Formula	Space group	Theory	Atomic volume [Å3/atom]
InAu2Mg3	P4/mmm	r2SCAN	19.3
Ba6PSe2I3	C2/m	r2SCAN+rVV10	38.9
Mn6SiB2	Immm	r2SCAN	10.5
Sn4SrSe4S	Immm	PET-OMat-S (machine-learned potential)	28.0